Computed values

compound & symmetry & case & theory & Seebeck coefficient with 10²⁰ electrons per cm³ at 600 K, with scattering in proportion to the density of states [μV/K] & Seebeck coefficient with 10²⁰ holes per cm³ at 600 K, with scattering in proportion to the density of states [μV/K] \\
\hline
ordered MgTe0.8S0.2 & I-4, #82 & temperature: 600, bands: hse06, doping: 20 & Boltzmann transport with scattering in proportion to the density of states (r²SCAN's bands fitted to HSE06's, with spin-orbit coupling) & 2 & 212 \\